Simulation summary

Formula; Space group; Theory; Result
RbCs3I4; #229; PET-MAD-S 1.6 (machine-learned potential); "unit cell volume 759.6 Å³; number of formula units Z 2"
HgBe3Te4; #215; WC; "unit cell volume (8 atoms) 199.9 Å³; volume per atom 24.99 Å³"
WAs2; #181; PET-OMat-S (machine-learned potential); unit cell volume (Z = 3) 148.6 Å³
MnCrV2; #225; PBEsol; unit cell volume (16 atoms) 186.6 Å³
Al3Ga2PdMg3; #189; r2SCAN; "unit cell volume 159.5 Å³; number of formula units Z 1"
SbSeCl; C2/m; PET-MAD-S 1.6+D3(BJ) (machine-learned potential); unit cell volume (Z = 4) 328.0 Å³
Co2NiSi6; I4/mmm; PBE; "unit cell volume 232.8 Å³; number of formula units Z 2; volume per atom 12.93 Å³"
Al7BN8; #8; r2SCAN+rVV10; "unit cell volume 313.0 Å³; number of atoms in the cell 32"
CoMgY3; #2; r2SCAN; "unit cell volume 265.5 Å³; number of formula units Z 2"
BaMgPd2Zn2; P-3m1; HSE06; "unit cell volume (Z = 1) 131.9 Å³; volume per atom 21.98 Å³"
Heusler GaNi2Hf; -; SevenNet-l3i5 (machine-learned potential); unit cell volume (Z = 4) 224.2 Å³
MoCu2Te4; #121; r2SCAN+rVV10; "unit cell volume 385.8 Å³; number of formula units Z 2"
Mg3Tm; Pm-3m; PBE+U; "unit cell volume 107.3 Å³; number of atoms in the cell 4; volume per atom 26.83 Å³"
Ti; Fm-3m; GFN1-xTB (tight binding); "unit cell volume 73.47 Å³; number of atoms in the cell 4"
BeTaB; #109; r2SCAN; "unit cell volume 118.3 Å³; number of atoms in the cell 12"
AlGd3O; #115; SevenNet-0 (machine-learned potential); "unit cell volume (Z = 1) 110.9 Å³; volume per atom 22.19 Å³"